Simulation summary

Q: What does r²SCAN give for tetragonal FeRh$_5$Pd$_2$ (I4/mmm)?
A: The shortest Fe–Rh distance is 2.65 Å, the nearest-neighbour spacing d(Rh–Rh) is 2.65 Å and the nearest-neighbour spacing d(Pd–Pd) is 2.69 Å.

Task: estimate the r²SCAN result for orthorhombic Mg$_3$Se$_2$S (Immm).
Answer: shortest Mg–S distance 2.62 Å and shortest Mg–Se distance 2.70 Å